With r²SCAN, we obtain for K4TcO5 in #79 a ΔE_hull of 0.0 meV per atom, an energy of cohesion of 4.11 eV/atom and a mass per unit volume of 3.17 g/cc.

With r2SCAN+rVV10, we obtain for Cs4AuICl2 in I4/mmm a magnitude of the Cl quadrupole coupling constant of 0.050 MHz and a Cl NQR frequency ν_NQR (highest line) of 0.025 MHz.

With GGA-PBEsol, we obtain for HfTiSi2S8 in #119 (uniaxial [100] strain of -2.25%, laterally clamped) a lowest optical-branch frequency at the BZ center (negative for an imaginary mode) of -68.27 cm-1.

With r2SCAN+rVV10 with HSE06 band edges, we obtain for an Al substitutional on Zr in ZrSnF6 in #13 (under the most favorable growth conditions for the defect) (remark: further charges may be stable) a defect formation energy at mid-gap of 1.61 eV.